HSE06+D3 gives BTe in C2/m, No. 12 a total spin moment of 0.00 μB per formula unit.
r²SCAN+U predicts that SrCa₇Mn₆Ti₂O₂₂ in P1, No. 1 has a total spin moment per formula unit of 14.00 μB.
r²SCAN predicts that Mn3Pd2Au in P4/mmm has a net magnetic moment of 0.00 μB per formula unit.
r²SCAN gives FeNiGa in P6₃/mmc, No. 194 a magnetic moment of 3.08 μB/formula unit.